{"formula": "SnNiLa3", "sg": "P6_3/mmc, hexagonal", "xc": "r2SCAN", "states at Fermi level with spin-orbit coupling [per eV per atom]": 1.21}
{"formula": "Au2Mg3Ca2", "sg": "C2/m, monoclinic", "xc": "r2SCAN", "states at Fermi level with spin-orbit coupling [per eV per atom]": 0.45}
{"formula": "RuMnTaHf", "sg": "P4mm, tetragonal", "xc": "r2SCAN", "states at Fermi level with spin-orbit coupling [per eV per atom]": 0.17, "cohesive energy with spin-orbit coupling [eV/atom]": 6.14}
{"formula": "Ga4Ir2Co", "sg": "R-3m, rhombohedral", "xc": "r2SCAN", "states at Fermi level with spin-orbit coupling [per eV per atom]": 0.42}
{"formula": "BiFe2Sc6", "sg": "Immm, orthorhombic", "xc": "r2SCAN", "states at Fermi level with spin-orbit coupling [per eV per atom]": 0.63}
{"formula": "AmBS3", "sg": "Pna2_1, orthorhombic", "xc": "r2SCAN", "states at Fermi level with spin-orbit coupling [per eV per atom]": 0.41}
{"formula": "IrNiZr2", "sg": "Amm2, orthorhombic", "xc": "r2SCAN", "states at Fermi level with spin-orbit coupling [per eV per atom]": 0.76, "cohesive energy with spin-orbit coupling [eV/atom]": 6.24}
{"formula": "Al2Cu2PdCoHf2", "sg": "P-4m2, tetragonal", "xc": "r2SCAN", "states at Fermi level with spin-orbit coupling [per eV per atom]": 0.34}
{"formula": "IrGe2", "sg": "C2/m, monoclinic", "xc": "r2SCAN", "states at Fermi level with spin-orbit coupling [per eV per atom]": 0.33}
{"formula": "AuAg3Pd2", "sg": "P-3m1, trigonal", "xc": "r2SCAN", "states at Fermi level with spin-orbit coupling [per eV per atom]": 0.38}
{"formula": "Ta3PtN", "sg": "Cmcm", "xc": "r2SCAN", "states at Fermi level with spin-orbit coupling [per eV per atom]": 0.54, "cohesive energy with spin-orbit coupling [eV/atom]": 7.34}
{"formula": "IrCa4", "sg": "I4_1/amd, tetragonal", "xc": "r2SCAN", "states at Fermi level with spin-orbit coupling [per eV per atom]": 0.53, "cohesive energy with spin-orbit coupling [eV/atom]": 3.20}
{"formula": "Rh4Ca2Ge3Sb", "sg": "P-4m2, tetragonal", "xc": "r2SCAN", "states at Fermi level with spin-orbit coupling [per eV per atom]": 0.46}
{"formula": "Ir6Bi4O19", "sg": "I23, cubic", "xc": "r2SCAN", "states at Fermi level with spin-orbit coupling [per eV per atom]": 0.29}
{"formula": "Zr2SbAs", "sg": "P63/mmc", "xc": "r2SCAN", "states at Fermi level with spin-orbit coupling [per eV per atom]": 0.28}
{"formula": "Ag2CaSb2", "sg": "Cmcm, orthorhombic", "xc": "r2SCAN", "states at Fermi level with spin-orbit coupling [per eV per atom]": 0.36}
{"formula": "L11 PtPd", "xc": "r2SCAN", "states at Fermi level with spin-orbit coupling [per eV per atom]": 1.58}
{"formula": "Pt3Hf2Mg2", "sg": "R-3m, rhombohedral", "xc": "r2SCAN", "states at Fermi level with spin-orbit coupling [per eV per atom]": 0.31, "cohesive energy with spin-orbit coupling [eV/atom]": 5.37}
{"formula": "Al2Pt7Ca3", "sg": "R-3m, rhombohedral", "xc": "r2SCAN", "states at Fermi level with spin-orbit coupling [per eV per atom]": 0.40, "cohesive energy with spin-orbit coupling [eV/atom]": 5.16}
{"formula": "Bi3SnTi12", "sg": "Pmmm, orthorhombic", "xc": "r2SCAN", "states at Fermi level with spin-orbit coupling [per eV per atom]": 0.72}
{"formula": "ScSnTe", "sg": "P4/nmm", "xc": "r2SCAN+rVV10", "states at Fermi level with spin-orbit coupling [per eV per atom]": 0.47}
{"formula": "Pt4PdRu", "sg": "P4/mmm, tetragonal", "xc": "r2SCAN", "states at Fermi level with spin-orbit coupling [per eV per atom]": 1.23}
{"formula": "La4GeTeSe2", "sg": "P2/m, monoclinic", "xc": "r2SCAN+rVV10", "states at Fermi level with spin-orbit coupling [per eV per atom]": 0.40}
{"formula": "Hf2Zr3Rh3", "sg": "Immm", "xc": "r2SCAN", "states at Fermi level with spin-orbit coupling [per eV per atom]": 0.90, "cohesive energy with spin-orbit coupling [eV/atom]": 6.17}